derived from AMSET without the carriers' screening of phonons (r2SCAN's bands fitted to HSE06's, with spin-orbit coupling), and from the phonons' Boltzmann equation (r2SCAN) run on rhombohedral KSnSb in #160, temperature: 300 finished: peak figure of merit with electrons at 600 K for the lattice scaled from 300 K = 1.27